First-principles data

RbBiCu2Cl6 (R-3) / r2SCAN+rVV10 / energy above hull (E_hull): 72 meV per atom / E_coh per atom: 3.12 eV atom⁻¹ / density: 3.53 g/cm^3 / E_form (SOC): -1.130 eV atom⁻¹
NaSrBiCl6 (P-31c) / r2SCAN+rVV10 / energy above hull (E_hull): 38 meV per atom / E_coh per atom: 3.46 eV atom⁻¹ / density: 3.37 g/cm^3 / E_form (SOC): -1.914 eV atom⁻¹
ZrO2 (C2/m) / r2SCAN meta-GGA / energy above hull (E_hull): 128 meV per atom / E_coh per atom: 7.40 eV atom⁻¹ / density: 4.58 g/cm^3 [experiment: ZrO2 (monoclinic, P21/c): cohesive energy = 7.562 eV per atom (0 K); ZrO2 (phase not stated): density = 5.68 g/cm³ (powder, 298 K)]
PbCm2Si2S8 (Cc) / r2SCAN meta-GGA / energy above hull (E_hull): 0.0 meV per atom / E_coh per atom: 4.70 eV atom⁻¹ / density: 5.47 g/cm^3 / total magnetization: 14 μB per formula unit / E_form (SOC): -1.337 eV atom⁻¹
Ba2Ca2Bi2O (I4/mmm) / r2SCAN+rVV10 / energy above hull (E_hull): 0.0 meV per atom / E_coh per atom: 4.21 eV atom⁻¹ / density: 6.04 g/cm^3 / E_form (SOC): -1.791 eV atom⁻¹
ScP2O7 (P21) / r2SCAN meta-GGA / energy above hull (E_hull): 125 meV per atom / E_coh per atom: 5.64 eV atom⁻¹ / density: 2.43 g/cm^3
RaGdAgSe3 (Cmcm) / r2SCAN+rVV10 / energy above hull (E_hull): 0.0 meV per atom / E_coh per atom: 4.65 eV atom⁻¹ / density: 7.22 g/cm^3 / E_form (SOC): -1.771 eV atom⁻¹
K3NS2O6·H2O (P-1) / r2SCAN meta-GGA / energy above hull (E_hull): 92 meV per atom / E_coh per atom: 4.08 eV atom⁻¹ / density: 2.46 g/cm^3
Cu2WTe4 (P-42m) / r2SCAN+rVV10 / energy above hull (E_hull): 45 meV per atom / E_coh per atom: 3.85 eV atom⁻¹ / density: 6.88 g/cm^3 / E_form (SOC): -0.037 eV atom⁻¹
SrSe (R3m) / r2SCAN+rVV10 / energy above hull (E_hull): 101 meV per atom / E_coh per atom: 4.61 eV atom⁻¹ / density: 4.51 g/cm^3 [experiment: SrSe (Fm-3m): cohesive energy = 776 kJ/mol, or 4.02 eV per atom (heats of formation), density = 4.54 g/cm³]
Li2B3O4F3 (P212121) / r2SCAN meta-GGA / energy above hull (E_hull): 0.0 meV per atom / E_coh per atom: 5.81 eV atom⁻¹ / density: 2.13 g/cm^3
SrMoO4 (Cmcm) / r2SCAN meta-GGA / energy above hull (E_hull): 64 meV per atom / E_coh per atom: 5.84 eV atom⁻¹ / density: 4.14 g/cm^3 [experiment: SrMoO4 (I41/a): density = 4.662 g/cm³ (298 K)]
HgFeNpO6 (P42nm) / r2SCAN+U / energy above hull (E_hull): 115 meV per atom / density: 8.35 g/cm^3 / E_form (SOC): -1.879 eV atom⁻¹
AgPbInCl6 (P-31c) / r2SCAN+rVV10 / energy above hull (E_hull): 31 meV per atom / E_coh per atom: 3.12 eV atom⁻¹ / density: 4.43 g/cm^3 / E_form (SOC): -1.219 eV atom⁻¹
Tl2CdGeSe4 (I-42m) / r2SCAN+rVV10 / energy above hull (E_hull): 0.0 meV per atom / E_coh per atom: 3.14 eV atom⁻¹ / density: 7.01 g/cm^3 / E_form (SOC): -0.488 eV atom⁻¹ [experiment: density = 6.995 g/cm³ (tetragonal, calculated from X-ray lattice parameters)]
Ba2MnTe3 (Cmcm) / r2SCAN+rVV10 / energy above hull (E_hull): 57 meV per atom / E_coh per atom: 4.13 eV atom⁻¹ / density: 5.15 g/cm^3 / E_form (SOC): -1.553 eV atom⁻¹
CuNi9O10 (P-1) / r2SCAN+U / energy above hull (E_hull): 26 meV per atom / density: 6.80 g/cm^3
CsIr(SO4)2 (C2/m) / r2SCAN meta-GGA / energy above hull (E_hull): 0.0 meV per atom / E_coh per atom: 4.46 eV atom⁻¹ / density: 4.73 g/cm^3 / E_form (SOC): -1.431 eV atom⁻¹
C18H10Cd2N4O12 (C2/m) / r2SCAN+rVV10 / energy above hull (E_hull): 261 meV per atom / E_coh per atom: 5.24 eV atom⁻¹ / density: 2.44 g/cm^3
AuSO4 (Pbca) / r2SCAN+rVV10 / energy above hull (E_hull): 0.0 meV per atom / E_coh per atom: 3.99 eV atom⁻¹ / density: 5.63 g/cm^3 / E_form (SOC): -0.948 eV atom⁻¹
C18H21O6P (P1) / r2SCAN+rVV10 / energy above hull (E_hull): 200 meV per atom / E_coh per atom: 4.86 eV atom⁻¹ / density: 1.43 g/cm^3
C18H10N2O2S2 (Cc) / r2SCAN+rVV10 / energy above hull (E_hull): 210 meV per atom / E_coh per atom: 5.48 eV atom⁻¹ / density: 1.69 g/cm^3
In2(O2)F6 (Fmmm) / r2SCAN+rVV10 / energy above hull (E_hull): 91 meV per atom / E_coh per atom: 3.83 eV atom⁻¹ / density: 3.70 g/cm^3
K3Ba2US6 (C2/m) / r2SCAN+rVV10 / energy above hull (E_hull): 0.0 meV per atom / E_coh per atom: 4.56 eV atom⁻¹ / density: 3.81 g/cm^3 / E_form (SOC): -1.931 eV atom⁻¹
CdSO4·H2O (P21/c) / r2SCAN meta-GGA / energy above hull (E_hull): 0.0 meV per atom / E_coh per atom: 3.93 eV atom⁻¹ / density: 3.84 g/cm^3 [experiment: density = 3.79 g/cm³ (monoclinic)]
C17H12BrFN2O2 (P-1) / r2SCAN+rVV10 / energy above hull (E_hull): 270 meV per atom / E_coh per atom: 5.23 eV atom⁻¹ / density: 1.71 g/cm^3
BiCu2O2(PO4) (Pnma) / r2SCAN+U / energy above hull (E_hull): 12 meV per atom / density: 6.44 g/cm^3 / E_form (SOC): -1.579 eV atom⁻¹
Sr5(PO4)3Br (P63/m) / r2SCAN meta-GGA / energy above hull (E_hull): 0.0 meV per atom / E_coh per atom: 5.72 eV atom⁻¹ / density: 4.28 g/cm^3
Fr2NaTiF6 (C2/m) / r2SCAN+U / energy above hull (E_hull): 0.0 meV per atom / density: 5.73 g/cm^3 / E_form (SOC): -3.324 eV atom⁻¹
KTlAgF6 (C2) / r2SCAN meta-GGA / energy above hull (E_hull): 62 meV per atom / E_coh per atom: 3.22 eV atom⁻¹ / density: 4.68 g/cm^3 / E_form (SOC): -1.978 eV atom⁻¹
C11H8N2 (Fdd2) / r2SCAN+rVV10 / energy above hull (E_hull): 242 meV per atom / E_coh per atom: 5.31 eV atom⁻¹ / density: 1.36 g/cm^3
C16H19NO2 (P21) / r2SCAN+rVV10 / energy above hull (E_hull): 192 meV per atom / E_coh per atom: 4.81 eV atom⁻¹ / density: 1.32 g/cm^3